First-principles data

AcCs₃Pu₂Te₆ (C2/m, monoclinic) by r²SCAN+rVV10 -> distance to the convex hull 4 meV/atom, cohesive energy (E_coh) 3.95 eV per atom, density 6.13 g/cm³, SOC-corrected formation energy -1.546 eV per atom
Ga3AlSb4 (P-43m) by r²SCAN+rVV10 -> distance to the convex hull 2 meV/atom, cohesive energy (E_coh) 3.21 eV per atom, density 5.24 g/cm³, SOC-corrected formation energy -0.211 eV per atom
FrClF4 (C2/c) by r2SCAN -> distance to the convex hull 0.0 meV/atom, density 4.30 g/cm³, SOC-corrected formation energy -1.530 eV per atom
MgSiF6 (Fm-3m) by r2SCAN -> distance to the convex hull 9 meV/atom, cohesive energy (E_coh) 5.06 eV per atom, density 2.82 g/cm³
BiCo₃O₈ (P2₁, monoclinic) by r²SCAN+U -> distance to the convex hull 189 meV/atom, density 6.10 g/cm³, SOC-corrected formation energy -0.837 eV per atom
O₂V (P2₁/c, monoclinic) by r²SCAN+U -> distance to the convex hull 25 meV/atom, density 4.46 g/cm³; vs observed: O2V (C4 (rutile type), P42/mnm): density = 4.65 g/cm³
Na2CeO3 (C2/m) by r2SCAN -> distance to the convex hull 0.0 meV/atom, cohesive energy (E_coh) 5.11 eV per atom, density 4.55 g/cm³
Li₂N₄ReSc (I2₁2₁2₁, orthorhombic) by r2SCAN -> distance to the convex hull 112 meV/atom, cohesive energy (E_coh) 5.17 eV per atom, density 4.82 g/cm³, SOC-corrected formation energy -0.923 eV per atom
S₄Te₂Tl (C2, monoclinic) by r²SCAN+rVV10 -> distance to the convex hull 70 meV/atom, cohesive energy (E_coh) 2.86 eV per atom, density 4.81 g/cm³, SOC-corrected formation energy -0.023 eV per atom
BeCl2 (I41/acd) by r2SCAN -> distance to the convex hull 0.0 meV/atom, cohesive energy (E_coh) 3.78 eV per atom, density 2.00 g/cm³; vs observed: BeCl2 (orthorhombic, Ibam): density = 1.9 g/cm³ (298 K); BeCl2 (phase not stated): cohesive energy = 1058.1 kJ/mol, or 3.6555 eV per atom (298 K, enthalpy of atomisation at 298.15 K)
Cl₄K₂Ni (I4/mmm, tetragonal) by r²SCAN+U+rVV10 -> distance to the convex hull 10 meV/atom, density 2.64 g/cm³
La₂Se₃ (R-3c, rhombohedral) by r²SCAN+rVV10 -> distance to the convex hull 110 meV/atom, cohesive energy (E_coh) 5.56 eV per atom, density 5.15 g/cm³; vs observed: La2Se3 (I-43d): cohesive energy = 5.11 eV per atom (heats of formation); La2Se3 (cubic, I-43d): density = 6.15 g/cm³ (theoretical density)
IrSF (R3m) by r²SCAN+rVV10 -> distance to the convex hull 31 meV/atom, cohesive energy (E_coh) 4.82 eV per atom, density 8.55 g/cm³, SOC-corrected formation energy -0.956 eV per atom
Sr4BiPt4O11 (P-1) by r2SCAN -> distance to the convex hull 2 meV/atom, cohesive energy (E_coh) 4.94 eV per atom, density 8.74 g/cm³, SOC-corrected formation energy -1.756 eV per atom
Ag2PuI6 (R3) by r²SCAN+rVV10 -> distance to the convex hull 19 meV/atom, cohesive energy (E_coh) 2.81 eV per atom, density 6.28 g/cm³, SOC-corrected formation energy -0.729 eV per atom
MgO₃Zn₂ (P-3m1, trigonal) by r2SCAN -> distance to the convex hull 68 meV/atom, cohesive energy (E_coh) 4.21 eV per atom, density 5.87 g/cm³